Simulation summary

We ran r²SCAN shifted to the HSE06 gap on tetragonal Cm$_{2}$PoO$_{2}$ [I4/mmm, no. 139] and found that its refractive index at 589 nm (across c) is 3.43 and its refractive index at 589 nm (along c) is 2.87. When monoclinic NaCdF$_{4}$ [P2$_{1}$/c, no. 14] is calculated with r²SCAN, the mean electron effective mass is 3.80 electron masses. We ran r²SCAN with HSE06 band edges on the Te vacancy ($\mathrm{V_{Te}}$) in monoclinic BiTeO$_{4}$ [C2, no. 5] (on the 4c site with fractional coordinates (0.23, 0.63, 0.64)) (remark: further charges may be stable) and found that its emission width at 300 K (hole capture at charge -2) is 0.62 eV. When botallackite (Cu$_{2}$(OH)$_{3}$Cl) (calculated at 300 K) is calculated with r²SCAN+rVV10, the cubic forces at classical thermal displacements percent of harmonic is 19. We ran r²SCAN + SOC on n-type carriers in triclinic C$_{12}$H$_{10}$Br$_{4}$Hg$_{2}$N$_{4}$ [P$\bar{1}$, no. 2] and found that its Seebeck coefficient at 900 K (doping 1e+18 per cm³) is -729 μV/K, its Seebeck coefficient at 900 K (doping 1e+19 per cm³) is -531 μV/K, its Seebeck coefficient at 900 K (doping 1e+20 per cm³) is -331 μV/K and its Seebeck coefficient at 900 K (doping 1e+21 per cm³) is -119 μV/K. When monoclinic Hg$_{2}$OsCl$_{8}$ [C2/m, no. 12] is calculated with r²SCAN+rVV10 shifted to the HSE06 gap, the refractive index at long wavelengths is 2.10, the electronic permittivity is 4.40, the refractive index at 589 nm is 2.27, the birefringence at long wavelengths is 0.348, the birefringence at 589 nm is 0.458 and the onset of direct absorption at 1 per μm is 2.37 eV. When hexagonal GdCuIn [P$\bar{6}$2m, no. 189] is calculated with r²SCAN, the resistivity times mean free path along worst axis is 30.2 ×10⁻¹⁶ Ω m² and the spin polarisation of current is -29 %. We ran PET-MAD-S 1.6 (machine-learned potential) on neutral Te on the Se site ($\mathrm{Te_{Se}}$) (next to 3 Sb) in a sheet of BiSbTe$_{2}$Se (20-atom supercell, elemental reference states) and found that its formation energy is 0.10 eV. We ran HSE06 + SOC on trigonal GeSb$_{4}$Te$_{7}$ and found that its hole mass in the heaviest direction is 0.69 m_e, its hole density of states mass is 0.085 m_e and its effective density of valence states at 300 K is 6.2e+17 per cm³. Experiment gives it a hole mass of 0.46 m_e (conductivity mass, strongly degenerate p-type). When rhombohedral MgHg$_{3}$SeTe$_{3}$ [R3m, no. 160] ((0001) biaxial strain, ε = +0.8%) is calculated with GGA-PBEsol, the volume is 33.1 Å³ per atom. We ran HSE06+D3 on triclinic NbSeO$_{4}$ [P1, no. 1] and found that its volume is 15.4 Å³ per atom. We ran HSE on CsScSe2 [C2/c] and found that its calculated band gap is 2.97 eV. We ran r²SCAN+rVV10 on rhombohedral PbNb$_{2}$O$_{6}$ [R3m, no. 160] (spin-restricted) and found that its formation energy is -2.58 eV per atom. We ran r²SCAN on cubic CuV$_{4}$S$_{8}$ [F$\bar{4}$3m, no. 216] (spin-restricted) and found that its volume is 16.8 Å³ per atom. We ran DD-RSH-CAM on In on Cd's site in Li2CdSiS4 [Pmn21] and found that its transition level above valence band (+1/0) is 3.50 eV, its transition level below conduction band (+1/0) is 1.27 eV, its transition level above valence band (0/-1) is 3.52 eV and its transition level below conduction band (0/-1) is 1.25 eV. We ran r²SCAN on monoclinic Y$_{3}$RhGa$_{3}$ [C2/m, no. 12] and found that its width of hyperbolic range is 0.00 eV and its mean interband ε2 from 800 to 2500 nm is 33. When V4InAlC2 [P-6m2] is calculated with r²SCAN, the shear modulus is 126 GPa, the Young's modulus is 304 GPa, the Poisson ratio is 0.21, the density is 6.11 g/cm³, the hydrostatic bulk modulus is 174 GPa and the universal anisotropy index is 0.05. We ran rev-vdW-DF2 on SnSi2O6 [C222] (-1.2% biaxial strain in the (001) plane) and found that its mean electron effective mass is 0.59 electron masses. When monoclinic RbKHfO$_{3}$ [C2/c, no. 15] is calculated with r²SCAN shifted to the HSE06 gap, the refractive index at 589 nm (along a) is 1.70, the refractive index at 589 nm (perpendicular to the ab plane) is 1.75 and the refractive index at 589 nm (along b) is 1.76. We ran r²SCAN on the neutral Sr vacancy ($\mathrm{V_{Sr}}$) in layered perovskite Sr$_{2}$IrO$_{4}$ (strontium chemical potential at its upper limit) and found that its formation energy is 5.89 eV. When Ra2MgBr6 [P21/c] is calculated with r²SCAN+rVV10, the mean Bader charge (Ra) is 1.61 e, the mean Bader charge (Mg) is 1.71 e and the mean Bader charge (Br) is -0.82 e. We ran r²SCAN with HSE06 band edges on O vacancy in Na2BeB2O5 [C2/c] (site 8f at 0.16 0.33 0.66) (remark: further charges may be stable) and found that its unpaired electrons (charge +2) is 0.00, its unpaired electrons (charge +1) is 1 and its unpaired electrons (charge 0) is 0.00. We ran HSE06+D3 on monoclinic Se$_{2}$S [P2$_{1}$, no. 4] (at a pressure of 2 GPa) and found that its calculated smallest direct gap is 2.255 eV and its hole mass (harmonic mean over directions) is 0.998 m_e. We ran r²SCAN on hexagonal InTaSe$_{2}$ [P$\bar{6}$m2, no. 187] and found that its states at the Fermi level per eV per atom of its element (In 5s) is 0.14, its states at the Fermi level per eV per atom of its element (In 5p) is 0.24, its states at the Fermi level per eV per atom of its element (Ta 5d) is 0.82 and its states at the Fermi level per eV per atom of its element (Se 4p) is 0.13. When tetragonal SrCaZnN$_{2}$ [I4mm, no. 107] is calculated with r²SCAN, the electron Frohlich coupling is 1.45, the electron polaron binding is 67 meV, the electron polaron mass is 0.52 m_e, the hole Frohlich coupling is 2.26, the hole polaron binding is 109 meV and the hole polaron mass is 2.0 m_e. We ran r²SCAN on Cs2AgVSe4 [Fddd] and found that its electronic permittivity by r2SCAN is 5.22. We ran r²SCAN on a (001) slab of orthorhombic LaRhGe$_{2}$ [Cmcm, no. 63] (LaRhGe$_{2}$-terminated, with LaRhGe$_{2}$ beneath) and found that its surface energy is 1.12 J/m². When tetragonal CuInSn [P4$_{2}$/mmc, no. 131] is calculated with GGA-PBEsol, the volume is 21.0 Å³ per atom. We ran r²SCAN on hexagonal ScPt$_{2}$In [P6$_{3}$/mmc, no. 194] and found that its elastic constant (C11) is 212 GPa, its elastic constant (C12) is 114 GPa, its elastic constant (C13) is 116 GPa, its elastic constant (C33) is 226 GPa and its elastic constant (C44) is 12.4 GPa. We ran r²SCAN on a (001) slab of tetragonal W$_{3}$Te [P4/nmm, no. 129] and found that its work function is 3.96 eV. We ran r²SCAN+rVV10 on monoclinic C$_{13}$H$_{15}$NO$_{4}$S [P2$_{1}$, no. 4] and found that its calculated least direct gap is 3.68 eV. When N on Si's site in Si2(CN2)N2 [Aea2] is calculated with r²SCAN with HSE06 band edges, the transition level above valence band (-2/-3) is 4.33 eV and the transition level below conduction band (-2/-3) is 1.44 eV.